Computed values

TaS3 in P21/m, scheme: MBD-FI, parts: layers | HSE06+TS (on r²SCAN+rVV10's structures) | E_exf (HSE06+TS) 32.9 meV/Å^2